Formula & Space group & Theory & Magnetic anisotropy constant [MJ/m³] & Magnetic anisotropy energy [meV per magnetic atom] & Magnetic anisotropy field [T] & Magnetic hardness parameter & Bound on the energy product [kJ/m³] & Spin magnetisation [T] \\
\hline
Fe$_2$CoPt$_2$ & C2/m & r²SCAN + spin-orbit coupling & 4.32 & 0.60 & 7.1 & 1.53 & 463 & 1.52 \\